Calculated properties

Compound & Symmetry & Case & Functional & Result \\
\hline
AuEu₂Ge₃ & Fmmm & (111)-oriented surface, AuGe termination above 2 Eu & r²SCAN & change in distance of the outermost Ge atoms from the slab midplane on relaxation -0.08 Å; change in distance of the outermost Au atoms from the slab midplane on relaxation -0.37 Å \\
SnAu₆AgBa₂ & C2/m & - & r²SCAN & reflectance at 450 nm 55 %; reflectance at 550 nm 61 %; reflectance at 633 nm 63 %; reflectance at 650 nm 63 % \\
Ti2Zn5Ge & Pbam & - & r²SCAN & ⟨q_Bader⟩(Ti) 1.25 e; ⟨q_Bader⟩(Zn) -0.31 e; ⟨q_Bader⟩(Ge) -0.96 e \\
AlCsTe₂ & I4/mcm & - & SG4 & frequency of the lowest Γ-point optical mode (negative values denote imaginary frequencies) 42.83 cm^-1; average ε∞ 6.145; direction-averaged n(0) 2.479; refractive index difference ne − no 0.269 \\